We ran r2SCAN+U on Cs3SrNp2O9 [P3m1] and found that its ⟨q_Bader⟩(Cs) is 0.85 e, its ⟨q_Bader⟩(Sr) is 1.66 e, its ⟨q_Bader⟩(Np) is 2.85 e and its ⟨q_Bader⟩(O) is -1.10 e.
When the (101) surface of ZrCuSiAs-type LaZnAsO [P4/nmm] (ending in As over ZnO) is calculated with DFT-r2SCAN, the surface energy σ is 0.85 J/m².
When trigonal GaInSc2O6 [No. 164] is calculated with SG4, the computed E_g is 2.13 eV.
When monoclinic TlK3Cs2I6 [No. 12] is calculated with r2SCAN+rVV10, the formation energy relative to the convex hull is 30 meV per atom, the cohesion energy is 2.82 eV atom⁻¹, the theoretical density is 3.96 g/cm^3 and the formation energy with SOC is -1.512 eV atom⁻¹.